{"formula": "Sc2Ni12As7", "sg": "P-6", "xc": "r2SCAN", "energy above hull [meV/atom]": 0.0, "cohesive energy [eV/atom]": 4.51, "states at Fermi level [per eV per atom]": 0.58, "unenhanced Sommerfeld coefficient [mJ/(mol K²)]": 28.8, "density [g/cm³]": 7.96}
{"formula": "Y₃Mg₇Ir₄", "sg": "C2/m", "xc": "r2SCAN", "energy above hull [meV/atom]": 75, "cohesive energy [eV/atom]": 4.26, "states at Fermi level [per eV per atom]": 0.42, "unenhanced Sommerfeld coefficient [mJ/(mol K²)]": 13.9, "density [g/cm³]": 7.05, "formation energy with spin-orbit coupling [eV/atom]": -0.469}
{"formula": "Y₅TaN₆", "sg": "C2/m", "xc": "r2SCAN, harmonic, at constant volume", "harmonic heat capacity at 298 K by r2SCAN [J/(mol K)]": 244}
{"formula": "Sc₂RuCo", "sg": "P4/mmm", "xc": "r2SCAN", "entropy at 298.15 K [J/(mol K)]": 117.32}